Compound  Space group  Functional  Result
Co3Mg2  #12  r2SCAN meta-GGA  average QTAIM charge of Mg 1.50 e; average QTAIM charge of Co -0.99 e
Ba3CrO6  #36  r2SCAN meta-GGA  formation energy -2.6 eV/atom